strontium lanthanum gallate in I4mm, no. 107 | DFT-r2SCAN | mean longitudinal polar phonon: 60 meV